Compound; Symmetry; Theory; Remark; Enthalpy of mixing ΔH_mix from the F-43m end members InAs and InSb [meV/atom]
In2SbAs; P-4m2; PBE+D3(BJ); -; 20.66
In4Sb3As; P-43m; hybrid DFT (HSE06); doubtful: it includes the strain energy of another functional's geometry; 17.48